Simulation summary

formula	space group	method	result
KTl3MnV2TeO12	P1	r2SCAN	cell volume 323.2 Å³; number of formula units Z 1
zinc-blende AlP	-	LDA	unit cell volume (Z = 4) 160.0 Å³
orthorhombic Au₂AgSF₂	Immm	r2SCAN	unit cell volume 202.2 Å³; number of formula units Z 2
cubic IrBaO₃	Pm3̄m	PBE	unit cell volume (Z = 1) 66.90 Å³; volume per atom 13.38 Å³
hexagonal SnNaP	P6₃mc	r2SCAN	cell volume V (Z = 2) 153.5 Å³; volume per atom 25.58 Å³
orthorhombic CuEu	Pnma	r2SCAN	cell volume V (8 atoms) 198.3 Å³
orthorhombic PtCuS₂	Pmna	r2SCAN	cell volume V 146.2 Å³; number of formula units Z 2; volume per atom 18.27 Å³
trigonal PtZr₂S₄Se₂	P3m1	HSE06+D3(BJ)	unit cell volume (9 atoms) 187.7 Å³